Simulation summary

Bi₂Se₂ICl (space group P3m1) by r2SCAN+rVV10 shifted to the HSE06 gap => refractive index at long wavelengths 2.97, electronic permittivity 8.80, refractive index at 589 nm 3.43, birefringence at long wavelengths 0.220, birefringence at 589 nm 0.403, onset of direct absorption at 1 per μm 1.76 eV
Ca2InSbO6 (space group C2/m) by r2SCAN shifted to the HSE06 gap => refractive index at long wavelengths 1.91, electronic permittivity 3.64, refractive index at 589 nm 1.94, birefringence at long wavelengths 0.027, birefringence at 589 nm 0.027, Abbe number 35
MgFeAlO₄ (space group Imma) by r2SCAN+U shifted to the HSE06 gap => refractive index at long wavelengths 1.87, electronic permittivity 3.51, refractive index at 589 nm 1.92, birefringence at long wavelengths 0.031, birefringence at 589 nm 0.036, Abbe number 27
C₆H₁₁I₃N₂ (space group P1̄) by r2SCAN+rVV10 shifted to the HSE06 gap => refractive index at long wavelengths 2.18, electronic permittivity 4.77, refractive index at 589 nm 2.78, birefringence at long wavelengths 1.223, birefringence at 589 nm 2.431, onset of direct absorption at 1 per μm 2.33 eV
C₉H₁₁FN₂O₅ (space group P2₁) by r2SCAN+rVV10 shifted to the HSE06 gap => refractive index at long wavelengths 1.66, electronic permittivity 2.76, refractive index at 589 nm 1.69, birefringence at long wavelengths 0.269, birefringence at 589 nm 0.305, Abbe number 32
FrK₅I₆ (space group C2/m) by r2SCAN shifted to the HSE06 gap + spin-orbit coupling => refractive index at long wavelengths 1.73, electronic permittivity 2.98, refractive index at 589 nm 1.77, birefringence at long wavelengths 0.001, birefringence at 589 nm 0.001, Abbe number 26
CuInHfS₃ (space group P2₁/m) by r2SCAN shifted to the HSE06 gap => refractive index at long wavelengths 2.88, electronic permittivity 8.28, refractive index at 589 nm 3.22, birefringence at long wavelengths 0.123, birefringence at 589 nm 0.202, onset of direct absorption at 1 per μm 1.86 eV
Cs₂LaTa₆O₃Br₁₅ (space group P3̄1c) by r2SCAN+rVV10 shifted to the HSE06 gap => refractive index at long wavelengths 2.29, electronic permittivity 5.24, refractive index at 589 nm 2.49, birefringence at long wavelengths 0.011, birefringence at 589 nm 0.027, onset of direct absorption at 1 per μm 2.20 eV
NiAsO₂ (space group P1) by r2SCAN+U shifted to the HSE06 gap => refractive index at long wavelengths 2.46, electronic permittivity 6.04, refractive index at 589 nm 3.33, birefringence at long wavelengths 0.569, birefringence at 589 nm 2.136, onset of direct absorption at 1 per μm 2.17 eV
Li₂Co₃F₈ (space group C2/m) by r2SCAN+U shifted to the HSE06 gap => refractive index at long wavelengths 1.48, electronic permittivity 2.19, refractive index at 589 nm 1.49, birefringence at long wavelengths 0.035, birefringence at 589 nm 0.038, Abbe number 70
Cs₂NiAuO₄ (space group Fdd2) by r2SCAN+U+rVV10 shifted to the HSE06 gap => refractive index at long wavelengths 1.85, electronic permittivity 3.42, refractive index at 589 nm 1.92, birefringence at long wavelengths 0.413, birefringence at 589 nm 0.517, onset of direct absorption at 1 per μm 3.04 eV
ZnAlMoO₄ (space group Cmcm) by r2SCAN+U shifted to the HSE06 gap => refractive index at long wavelengths 2.00, electronic permittivity 4.01, refractive index at 589 nm 2.05, birefringence at long wavelengths 0.075, birefringence at 589 nm 0.080, Abbe number 27